CsNaZrF₆ (space group Cmc2₁, No. 36) was studied in DFT-r2SCAN, where its centre of the filled Cs p states equals -3.96 eV.
Within DFT-r2SCAN, CsScF₄ (space group P4/mmm, No. 123) is found to have a centre of the filled Cs p states of -4.47 eV.
Within DFT-r2SCAN, Cs2HfF6 (space group P63mc) is found to have a centre of the filled Cs p states of -3.85 eV.
Within DFT-r2SCAN, CsMgScF6 (space group Imma) is found to have a centre of the filled Cs p states of -4.86 eV.